DFT results

Sc₄CS₃ [#65] / PBEsol / volume of the conventional unit cell 255.4 Å³ / number of atoms in the cell 16 / volume per atom 15.96 Å³
Zn₃AgRh₂ [#65] / r²SCAN / volume of the conventional unit cell (Z = 2) 166.7 Å³
GaInPt₅ [#123] / r²SCAN / volume of the conventional unit cell 114.7 Å³ / number of atoms in the cell 7
Au₃Mo [#166] / HSE06 / volume of the conventional unit cell (hexagonal axes) 202.0 Å³ / number of formula units Z 3
Sn₃PbO₈ [#65] / MACE-MPA-0 (machine-learned potential) / volume of the conventional unit cell 314.4 Å³ / number of formula units Z 2
ZrTe2 [P21/m] / PET-OMAD-S (machine-learned potential) / volume of the conventional unit cell 165.4 Å³ / number of atoms in the cell 6 / volume per atom 27.57 Å³
ordered Cd₀.₅Hg₀.₅S [#156] / PBEsol / volume of the conventional unit cell 100.7 Å³ / number of atoms in the cell 4
Bi₂Pd₄InSb [#44] / r²SCAN / volume of the conventional unit cell (Z = 2) 342.5 Å³ / volume per atom 21.40 Å³
Li₃RhH(C₆H₃O₃N)(C₆H₄O₃N)₃·4H₂O [#1] / r2SCAN+D4 / volume of the conventional unit cell (72 atoms) 673.2 Å³
GdOH [#166] / MACE-MPA-0 (machine-learned potential) / volume of the conventional unit cell (hexagonal axes, 18 atoms) 240.0 Å³
Al₄AsSb₃ [#121] / LDA / volume of the conventional unit cell 428.0 Å³ / number of formula units Z 2
SnCa₃S₄ [#123] / r²SCAN / volume of the conventional unit cell (8 atoms) 188.6 Å³
Al₃Ga₃InSb₇ [#160] / PBEsol / volume of the conventional unit cell (hexagonal axes) 1246 Å³ / number of formula units Z 3
La3CuAl3 [C2/m] / r²SCAN / volume of the conventional unit cell 693.3 Å³ / number of atoms in the cell 28
Zr₄HgN₃ [#166] / r²SCAN / volume of the conventional unit cell (hexagonal axes, 24 atoms) 350.4 Å³ / volume per atom 14.60 Å³
Hg₂OTe [#8] / PBEsol / volume of the conventional unit cell (16 atoms) 379.7 Å³